Simulation summary

GaAlN2 (gallium aluminum nitride) (space group P3m1), V_Ga, optimal growth conditions for forming the defect by r2SCAN with HSE06 band edges -> E_f(q = +3, EF = E_VBM) 4.80 eV, E_f(q = +2, EF = E_VBM) 5.82 eV, E_f(q = 0, EF = E_VBM) 7.08 eV, E_f(q = -1, EF = E_VBM) 8.87 eV, E_f(q = -2, EF = E_VBM) 11.16 eV, E_f(q = -3, EF = E_VBM) 14.15 eV